Simulation summary

Crystal  Symmetry  Functional  Remark  Result
tetragonal Rh$_8$W  I4/mmm  HSE06  -  unit cell volume 246.4 Å³; number of formula units Z 2
monoclinic Sn$_2$BaTe$_3$  C2/c  PET-OMat-S (machine-learned potential)  -  unit cell volume 907.7 Å³; number of formula units Z 4
tetragonal SnHgAgCuS$_4$  I$\bar{4}$  PET-MAD-S 1.6 (machine-learned potential)  -  cell volume 367.5 Å³; number of atoms in the cell 16
M'-lutetium orthotantalate  -  LDA  -  cell volume (12 atoms) 136.1 Å³
trigonal RuMnLiBr$_6$  P312  r2SCAN+U+rVV10  -  unit-cell volume (9 atoms) 234.3 Å³
orthorhombic elemental fluorine (F)  Cmce  PBEsol+D3(BJ)  doubtful: it relaxed to a cell whose proportions differ from the given one's by over 8%  unit cell volume (8 atoms) 109.1 Å³
tetragonal BiZr$_2$Sc  I$\bar{4}$  r2SCAN+rVV10  -  cell volume V (32 atoms) 769.9 Å³; volume per atom 24.06 Å³
monoclinic Be$_5$CaP$_4$  P2$_1$/c  r²SCAN  -  conventional cell volume 586.0 Å³; number of formula units Z 4